Simulation summary

At the r²SCAN+rVV10 level, the cesium calcium tin bromide Cs2CaSnBr6 in P21/c shows a magnetic moment per formula unit of 0.00 μB.

At the r²SCAN+U level, Na12Co4O25C8Cl3 in P-1 (remark: the magnetic order is undecided) shows a total magnetic moment of 5.00 μB per formula unit.